Computed values

cesium magnesium rhodium chloride CsMgRhCl₆ (P312) by r²SCAN + spin-orbit coupling -> valence-band spin-splitting energy 46 meV, spin-splitting parameter α of the valence band 0.14 eV Å, conduction-band spin splitting 4 meV
lanthanum beryllium germanide LaBeGe₂ (Cmcm) by r²SCAN -> plasma frequency 4.90 eV, RMS Fermi velocity 7.48 ×10⁵ m/s, ρ0λ product 17.5 ×10⁻¹⁶ Ω m², ħω_p,min 2.20 eV, highest plasma frequency ωp in any direction 6.12 eV, resistivity × MFP along the best axis 11.6 ×10⁻¹⁶ Ω m²
LiVTiSe4 (Cm), (010) surface, 8.7 Å film by r²SCAN (remark: doubtful) -> calculated band gap 0.17 eV
Ba-Pt compound Ba₂Pt (P3̄m1) by r²SCAN+rVV10 -> Fermi-level density of states g(EF) in the presence of SOC 0.45 per eV per atom